Simulation summary

When KIrB [P63/mmc] is calculated with r2SCAN, the volume is 19.1 Å³ per atom.